Calculated properties

1. AuSiTe [Pnma]: hybrid DFT (HSE06) calculated bandgap 0.00 eV
2. WTa2S2Se4 [P3m1]: DFT (r2SCAN) calculated bandgap 0.00 eV
3. yttrium germanide (YGe3) [#63], (100) biaxial strain, ε = -1%: hybrid DFT (HSE06) calculated bandgap 0.00 eV
4. SrSc1.5Tb0.5S4 [Pnma], random alloy: hybrid DFT (HSE06) (remark: 4f levels left out) calculated bandgap 2.41 eV
5. Y6Ge2SiTe3 [#12]: hybrid DFT (HSE06) calculated bandgap 0.00 eV
6. Rb2GeTeO6 [#146]: G0W0 with spin-orbit coupling calculated bandgap 5.59 eV
7. rock-salt indium(III) phosphide: WC calculated bandgap 0.00 eV [experiment: InP (phase not stated): band gap 1.35 eV (direct, unstrained)]
8. Sr2InSbSe5 [#36]: r2SCAN+rVV10 calculated bandgap 1.14 eV